Simulation summary

- Fe2P-type dimanganese phosphide: DFT (r2SCAN) (remark: without LO-TO splitting) top zone-centre optical mode 429 cm-1
- MgCuAs in #186, (11-20) slab, t_film = 8.2 Å: DFT-PBEsol surface energy 0.94 J/m2